First-principles data

PBEsol gives TiB in I41/amd an electronic density of states near the Fermi level (within about 0.2 eV) of 0.559 states/eV per atom.
PBEsol gives anti-CdI2-type Ta2C (ε_biax = +1.6% in the (11-20) plane) an electronic density of states near the Fermi level (within about 0.2 eV) of 0.238 states/eV per atom, an energy difference ΔE with respect to the unstrained lattice of 11.70 meV per atom and an average in-plane normal stress (+ tensile, − compressive) of 8.319 GPa.
SOGGA predicts that TiTaMo4 in F-43m has an electronic density of states near the Fermi level (within about 0.2 eV) of 0.715 states/eV per atom.
HSE06 gives MoPtAl2 in P4/mmm (-2% biaxial strain in the (001) plane) an electronic density of states near the Fermi level (within about 0.2 eV) of 0.347 states/eV per atom, a Fermi-surface average of v_F of 3.725 10⁵ m/s, an energy difference ΔE with respect to the unstrained lattice of 14.16 meV per atom and an average in-plane normal stress (+ tensile, − compressive) of -7.616 GPa.
rVV10 predicts that tetragonal SrAgPd2Ga in I-4m2 has an electronic density of states near the Fermi level (within about 0.2 eV) of 0.420 states/eV per atom.
PBEsol gives the (100) surface plane of tetragonal Pd7CuP2 in I4/mmm (film 5.8 angstroms in thickness) (remark: doubtful) an electronic density of states near the Fermi level (within about 0.2 eV) of 0.401 states/eV per atom.
BLYP predicts that tetragonal VIr4Pd3 in I4/mmm has an electronic density of states near the Fermi level (within about 0.2 eV) of 0.924 states/eV per atom.
r2SCAN predicts that monoclinic Ag3Cl5 in C2/m has an electronic density of states near the Fermi level (within about 0.2 eV) of 0.308 states/eV per atom.
LDA gives tetragonal Pt5CuAl4 in P4/mmm an electronic density of states near the Fermi level (within about 0.2 eV) of 0.250 states/eV per atom.
PBEsol gives tetragonal Fe2Co3Cu3 in P-4m2 ([110] axis strained uniaxially by -2%) an electronic density of states near the Fermi level (within about 0.2 eV) of 0.708 states/eV per atom, a spin polarisation of the electronic states near the Fermi level of -50.84 %, a largest local magnetic moment (spin contribution) of 2.634 μB, an energy difference ΔE with respect to the unstrained lattice of 3.315 meV per atom and a uniaxial stress σ (positive in tension) of -4.903 GPa.
HSE06 gives orthorhombic Ag3Pd3InSb in Imm2 (+2.4% biaxial strain in (010), no Poisson relaxation) an electronic density of states near the Fermi level (within about 0.2 eV) of 0.299 states/eV per atom, an energy difference ΔE with respect to the unstrained lattice of 13.03 meV per atom and an average in-plane normal stress (+ tensile, − compressive) of 4.638 GPa.
r2SCAN gives Sb4AlP5 in I-4m2 an electronic density of states near the Fermi level (within about 0.2 eV) of 0.333 states/eV per atom.
HSE06 predicts that tetragonal FeRh4ZnCd2 in P4/mmm (cell parameters taken from FeRh4ZnIn2) has an electronic density of states near the Fermi level (within about 0.2 eV) of 0.344 states/eV per atom, a spin polarisation of the electronic states near the Fermi level of -44.88 % and a largest local magnetic moment (spin contribution) of 3.745 μB.
PBEsol predicts that cubic PtRuAl2 in Fm-3m has an electronic density of states near the Fermi level (within about 0.2 eV) of 0.300 states/eV per atom, a Fermi-surface average of v_F of 4.639 10⁵ m/s, a direction-averaged Drude plasma frequency of 4.470 eV and a direction-averaged ρλ of 19.13 10⁻¹⁶ Ω m².
r2SCAN predicts that the (100) surface plane of monoclinic Co5NiAl6 in P2/m (film 12.0 angstroms in thickness) has an electronic density of states near the Fermi level (within about 0.2 eV) of 0.473 states/eV per atom.
TPSS predicts that Heusler TiPd2Sn in Fm-3m has an electronic density of states near the Fermi level (within about 0.2 eV) of 0.605 states/eV per atom and a Fermi-surface average of v_F of 3.463 10⁵ m/s.